First-principles data

PET-OMAD-S (machine-learned potential) predicts that ZnPb4S3Se2 (I4/mmm) has an elastic constant C44 of 0.83 GPa and a Poisson's ratio (Hill average) of 0.350.
DFT-r2SCAN gives Ba5AgGa2 (I4/mcm) an energy above hull of 27 meV/atom, a cohesive energy of 2.63 eV/atom and a density of 4.74 g/cm³.
r2SCAN+rVV10 with HSE06 band edges predicts that an aluminum-on-tin substitution (Al_Sn) in ordered Mg0.5Zn0.5SnAs2 (I-4) (site 2d at 0 0.5 0.75, in the growth that favours it most) has a formation energy with Fermi level at valence band top (charge +1) of 1.46 eV, a formation energy with Fermi level at valence band top (charge 0) of 0.92 eV and a formation energy with Fermi level at valence band top (charge -1) of 0.94 eV.
DFT-r2SCAN predicts that a platinum interstitial (Pt_i) in a-La2Si2O7 (mean over sites) (remark: the same calculation in HSE06 failed its lab check; a learned potential made the glass) has a transition level above valence band (+3/+2) of 0.20 eV, a transition level above valence band (+2/+1) of 2.26 eV, a transition level above valence band (+1/0) of 1.55 eV and a transition level above valence band (0/-1) of 3.93 eV.
DFT-r2SCAN predicts that a neutral missing lithium atom (v_Li) in LiNbO2 (lithium niobite) (P63/mmc) (Li-rich) has a formation energy of 2.22 eV.
r2SCAN+U predicts that Si5O6 (P-4m2) has a volume of 19.1 Å³ per atom.
r2SCAN+rVV10 predicts that In3Te2Se (I4/mmm) has a shear modulus of 16.3 GPa, a Young's modulus of 44.2 GPa, a Poisson ratio of 0.36, a density of 6.68 g/cm³, a hydrostatic bulk modulus of 51.1 GPa and a universal anisotropy index of 0.23.
DFT-r2SCAN gives Ag2InGeS4 (I-4) a states at the Fermi level per eV per atom of its element (Ag 4d) of 0.068, a states at the Fermi level per eV per atom of its element (In 5s) of 0.090, a states at the Fermi level per eV per atom of its element (In 5p) of 0.13, a states at the Fermi level per eV per atom of its element (Ge 4s) of 0.82, a states at the Fermi level per eV per atom of its element (Ge 4p) of 0.031 and a states at the Fermi level per eV per atom of its element (S 3p) of 0.44.
DFT-PBEsol gives Ce2Pd4PtGa3 (P-4m2) a largest spin moment on one atom of 0.465 μB.
r2SCAN+rVV10 predicts that MoOCl4 (molybdenum(VI) tetrachloride oxide) (P-1) has a field gradient Vzz (Mo) of 6.43 ×10²¹ V/m², a field gradient's asymmetry (Mo) of 0.73, a quadrupole coupling size (Mo) of 3.42 MHz, a highest NQR line (Mo) of 0.946 MHz, a field gradient Vzz (O) of -2.88 ×10²¹ V/m² and a field gradient's asymmetry (O) of 0.47.
r2SCAN+rVV10 gives a-Nb–Bi–O (19.9 at.% Nb, 12.2 at.% Bi and 67.9 at.% O) (remark: a learned potential made the glass) a density of 6.07 g/cm³.
DFT-r2SCAN gives Sr2BeUS5 (Cmc21) a volume of 23.5 Å³ per atom.